Simulation summary

crystal, space group, functional, remark, density of states N(E) averaged over approximately E_F ± 0.4 eV [states/eV per atom]
cubic Cu₃IrGa₈, Pm-3m, HSE06, doubtful, 0.326